{"formula": "ZnInMoO4", "sg": "Imma, no. 74", "case": "at 600 K", "xc": "r²SCAN+U", "lattice thermal conductivity along the a axis within a single 100 nm grain [W/mK]": 5.8, "lattice thermal conductivity along the b axis within a single 100 nm grain [W/mK]": 4.8, "c-axis lattice thermal conductivity of a single 100 nm grain [W/mK]": 5.4}
{"formula": "Sr2Pt6SnSi", "sg": "C2/m, no. 12", "xc": "DFT (r2SCAN)", "heat of formation [eV per atom]": -0.79}
{"formula": "CeIn5(BO3)6", "sg": "P-3, no. 147", "case": "neutral missing O atom, O-rich", "xc": "DFT (r2SCAN)", "formation energy [eV]": 5.58}
{"formula": "CaMg6La", "sg": "P-6m2", "xc": "DFT (r2SCAN)", "electronic density of states near the Fermi level (within about 0.2 eV) [states/eV per atom]": 0.804, "C11 [GPa]": 35.12, "C12 [GPa]": 41.73, "C13 [GPa]": 18.38, "C33 [GPa]": 73.40, "C44 [GPa]": 15.27}